Simulation summary

amorphous 56Al2O3-44Nb2O5 (mol%)
functional: r2SCAN
remark: a learned potential made the glass
static k value: 13.121

amorphous 86GeO2-14TiO2 (mol%)
functional: r2SCAN
remark: a learned potential made the glass
static k value: 6.408